DFT results

Q: What does BLYP give for a neutral Li antisite on the Sn site in Li₂SnF₆ (P4₂/mnm) (36-atom cell)?
A: The net spin moment of the cell is 3 μB and the largest spin moment on one atom is 0.530 μB.